DFT results

crystal  symmetry  case  theory  remark  result
strontium magnesium neptunium sulfide (Sr2MgNpS5)  Cmc21  -  r2SCAN  -  energy above the convex hull 31 meV/atom; cohesion energy 4.79 eV/atom; ρ 4.51 g/cc; formation energy with SOC -2.071 eV/atom
calcium indium aluminum fluoride (CaInAlF6)  P312  electrons as charge carriers  HSE06 + spin-orbit coupling  -  thermoelectric power (TEP) at 300 K with doping of 1e+18 per cubic centimetre -584 μV K⁻¹; thermoelectric power (TEP) at 300 K with doping of 1e+19 per cubic centimetre -387 μV K⁻¹; thermoelectric power (TEP) at 300 K with doping of 1e+20 per cubic centimetre -198 μV K⁻¹; thermoelectric power (TEP) at 300 K with doping of 1e+21 per cubic centimetre -59 μV K⁻¹
sodium zinc sulfide (Na2ZnS2)  Ibam  (101) face, terminated by Na over S, from the bulk band edges  r2SCAN  -  CBM depth below vacuum 2.46 eV
PtTi3S8  R-3m  electrons  HSE06 + spin-orbit coupling  -  largest ratio of power factor to scattering time at 300 K with a thermopower of at least 100 μV/K in magnitude 8.5 ×10¹⁰ W/(m K² s)
sarcopside Fe3P2O8  P21/c  -  r2SCAN+U  -  Weiss temperature θ_W -46 K
CaPdIn  Pnma  dilute Cu solute  r2SCAN  it replaces Pd; with a chemical potential of -1.14 eV for the replaced atom  heat of solution ΔH_sol from the pure element 0.08 eV
Ba3Nb2VO9  P-3m1  -  r2SCAN+U and HSE06  -  highest LO frequency of the IR-active modes 755 1/cm
magnesium zirconium nitride (MgZrN2)  R-3m  -  r2SCAN + spin-orbit coupling  -  undoped electrical conductivity over relaxation time along the a axis at 900 K 0.0025 ×10¹⁸ per Ω m s; undoped electrical conductivity over relaxation time along the c axis at 900 K 0.0025 ×10¹⁸ per Ω m s
Ba2EuAlO5  P21  -  r2SCAN  -  calculated band gap 0.30 eV
FeB2O4  P-1  for T = 600 K  r2SCAN+U  -  phonon thermal conductivity 7.1 W/(m·K); κ_lat without phonon-isotope scattering 7.3 W/(m·K); lattice thermal conductivity at a crystallite size of 100 nm 6.1 W/(m·K); phonon thermal diffusivity 1.7 mm²/s; volumetric heat capacity at constant volume 4.21 MJ/(m³ K); C_v-weighted anharmonic phonon linewidth as % of frequency 2.5
Ba(BrO3)2  C2/c  holes  HSE06 + spin-orbit coupling  -  thermoelectric power (TEP) at 900 K with doping of 1e+18 per cubic centimetre 832 μV K⁻¹; thermoelectric power (TEP) at 900 K with doping of 1e+19 per cubic centimetre 633 μV K⁻¹; thermoelectric power (TEP) at 900 K with doping of 1e+20 per cubic centimetre 435 μV K⁻¹; thermoelectric power (TEP) at 900 K with doping of 1e+21 per cubic centimetre 236 μV K⁻¹
intermetallic Sc6AgGa2  P42/mnm  -  r2SCAN  -  principal EFG component V_zz at the Ag site 1.46 ×10²¹ V/m²; η_Q(Ag) 0.80; principal EFG component V_zz at the Ga site -2.25 ×10²¹ V/m²; η_Q(Ga) 0.91; absolute value of eQV_zz/h at the gallium nucleus 9.30 MHz; maximum gallium nuclear quadrupole resonance (NQR) frequency 5.25 MHz